Computed values

Sr2PdPtAs2 in Pc, #7 was studied in rev-vdW-DF2, where its DOS within ~0.4 eV of EF equals 0.421 states/eV per atom.